Simulation summary

According to PET-OMat-S (machine-learned potential), tetragonal FeCo3 (space group P4/mmm) has a unit cell volume (Z = 1) of 44.38 Å³.

At the DFT (PBEsol) level, trigonal PbAl2ZrO6 (space group P-3m1) shows a unit cell volume (Z = 1) of 121.3 Å³.